When tetragonal Al8Fe4V (I4/mmm) is calculated with r2SCAN, the unit cell volume (26 atoms) is 360.6 Å³.

We ran PBEsol on rhombohedral SnHgN2 (R3m) and found that its unit cell volume (hexagonal axes) is 195.0 Å³ and its number of atoms in the cell is 12.

We ran r2SCAN on rhombohedral LiBiB2O6 (R-3) and found that its conventional cell volume (hexagonal axes, Z = 3) is 305.7 Å³ and its volume per atom is 10.19 Å³.

When tetragonal RbNaS (P4_2/mmc) is calculated with PET-OMAD-S (machine-learned potential), the volume of the unit cell (6 atoms) is 189.6 Å³.

We ran r2SCAN+rVV10 on InHfPSe6 (C2/m) and found that its unit cell volume (Z = 8) is 1904 Å³.

We ran PET-MAD-S 1.6 (machine-learned potential) on rhombohedral PbSiGe2 (R3m) and found that its unit-cell volume (hexagonal axes, Z = 3) is 317.3 Å³.

When trigonal Al2Pt2LaMg (P-3m1) is calculated with r2SCAN, the unit-cell volume is 118.9 Å³ and the number of atoms in the cell is 6.

We ran HSE06 on Pd2CdCu3 (P4/mmm) and found that its unit cell volume is 86.08 Å³ and its number of atoms in the cell is 6.

When rhombohedral In2AgBa (R3m) is calculated with r2SCAN, the unit cell volume (hexagonal axes) is 374.0 Å³ and the number of formula units Z is 3.

We ran PET-MAD-S 1.6 (machine-learned potential) on B1 ZnS and found that its unit-cell volume (Z = 4) is 129.6 Å³ and its volume per atom is 16.20 Å³.

We ran r2SCAN on orthorhombic KGeH3 (Pnma) and found that its unit cell volume is 334.8 Å³ and its number of formula units Z is 4.

We ran PBE on Nb2Co3Ag (R-3m) and found that its unit cell volume (hexagonal axes) is 257.0 Å³ and its number of formula units Z is 3.

We ran LDA on CaF2-type Ga2Pt and found that its unit-cell volume is 203.2 Å³ and its number of atoms in the cell is 12.

We ran PET-MAD-S 1.6+D3(BJ) (machine-learned potential) on rhombohedral Zn6CdS7 (R3m) and found that its cell volume V (hexagonal axes) is 840.6 Å³ and its number of formula units Z is 3.

When Ta2MoCd (Fm-3m) is calculated with PBEsol, the conventional cell volume is 277.3 Å³ and the number of atoms in the cell is 16.

When orthorhombic Ga2PdLaSi (Imm2) is calculated with r2SCAN, the volume of the conventional unit cell (Z = 2) is 189.8 Å³.